| Crystal | Symmetry | Theory | Result |
|---|---|---|---|
| PtNb2Ti3 | Cmmm | r²SCAN | mean Ti Bader volume 11.1 Å3; mean Nb Bader volume 20.6 Å3; mean Pt Bader volume 24.3 Å3 |
| LaZr4N6 | Cmcm | r²SCAN | mean La Bader volume 17.7 Å3; mean Zr Bader volume 11.1 Å3; mean N Bader volume 13.9 Å3 |
| Pt2Cm5O12 | C2/m | r²SCAN | mean Pt Bader volume 12.2 Å3; average QTAIM atomic volume of Cm 17.1 Å3; mean O Bader volume 13.3 Å3 |
| CuRhMgSr | R3m | r²SCAN | mean Sr Bader volume 21.8 Å3; mean Mg Bader volume 8.1 Å3; mean Rh Bader volume 35.6 Å3; mean Cu Bader volume 25.0 Å3 |
| MgIrGe | P4/nmm | r²SCAN | mean Mg Bader volume 6.2 Å3; mean Ir Bader volume 21.7 Å3; mean Ge Bader volume 23.5 Å3 |
| Ti4C3 | R-3m | r²SCAN | mean Ti Bader volume 10.5 Å3; mean C Bader volume 13.0 Å3 |
| In4Pd5Sc | P4/mmm | r²SCAN | mean Sc Bader volume 10.4 Å3; mean Pd Bader volume 19.6 Å3; mean In Bader volume 16.7 Å3 |
| AuIn5 | C2/m | r²SCAN | mean Au Bader volume 24.6 Å3; mean In Bader volume 25.2 Å3 |
| Sc2BaO4 | Fd-3m | r²SCAN | mean Ba Bader volume 25.5 Å3; mean Sc Bader volume 9.0 Å3; mean O Bader volume 15.5 Å3 |
| BiGaIn | P2_1/m | r²SCAN+rVV10 | mean In Bader volume 25.5 Å3; mean Ga Bader volume 20.7 Å3; mean Bi Bader volume 31.5 Å3 |
| GaFe4Ta | F-43m | r²SCAN | mean Ta Bader volume 15.0 Å3; mean Fe Bader volume 12.1 Å3; mean Ga Bader volume 14.0 Å3 |
| MoW14Zr | Cmmm | r²SCAN | mean Zr Bader volume 12.2 Å3; mean W Bader volume 16.5 Å3; mean Mo Bader volume 15.5 Å3 |
| ZnAg2Sc3 | P4/mmm | r²SCAN | mean Sc Bader volume 12.2 Å3; mean Ag Bader volume 27.6 Å3; mean Zn Bader volume 24.9 Å3 |
| NbCsSBr4 | C2 | r²SCAN+rVV10 | mean Cs Bader volume 36.7 Å3; mean Nb Bader volume 12.9 Å3; mean S Bader volume 31.1 Å3; mean Br Bader volume 36.2 Å3 |
| ZnNiAc | P-6m2 | r²SCAN | mean Ac Bader volume 26.6 Å3; mean Ni Bader volume 21.1 Å3; mean Zn Bader volume 20.2 Å3 |
| Ga2Au2ZrMg | P-6m2 | r²SCAN | mean Mg Bader volume 6.3 Å3; mean Zr Bader volume 14.6 Å3; mean Au Bader volume 26.6 Å3; mean Ga Bader volume 17.4 Å3 |
| ordered Sr0.5Ca0.5AuIn2 | Amm2 | r²SCAN | mean Sr Bader volume 19.2 Å3; mean Ca Bader volume 15.2 Å3; mean Au Bader volume 28.9 Å3; mean In Bader volume 26.0 Å3 |
| Ga2Ag10Sr | Fmmm | r²SCAN | mean Sr Bader volume 19.0 Å3; mean Ag Bader volume 19.3 Å3; mean Ga Bader volume 16.2 Å3 |
| Zn2Ag5 | C2/c | r²SCAN | mean Ag Bader volume 17.4 Å3; mean Zn Bader volume 13.7 Å3 |
| AgZr2 | Cmcm | r²SCAN | mean Zr Bader volume 20.0 Å3; mean Ag Bader volume 23.1 Å3 |
| SnNb4B2As | P-6m2 | r²SCAN | mean Nb Bader volume 13.9 Å3; mean Sn Bader volume 24.7 Å3; mean B Bader volume 12.7 Å3; mean As Bader volume 19.9 Å3 |
| CoFeHfSc | P4mm | r²SCAN | mean Sc Bader volume 10.6 Å3; mean Hf Bader volume 13.8 Å3; mean Fe Bader volume 18.4 Å3; mean Co Bader volume 18.7 Å3 |
| Ti7MnSr6Ba2O24 | Cmm2 | r²SCAN+U | mean Ba Bader volume 19.7 Å3; mean Sr Bader volume 15.5 Å3; mean Mn Bader volume 6.7 Å3; mean Ti Bader volume 6.7 Å3; mean O Bader volume 12.3 Å3 |
| GaYLa2C | P4/mmm | r²SCAN | mean La Bader volume 25.1 Å3; mean Y Bader volume 19.3 Å3; mean Ga Bader volume 44.0 Å3; mean C Bader volume 18.5 Å3 |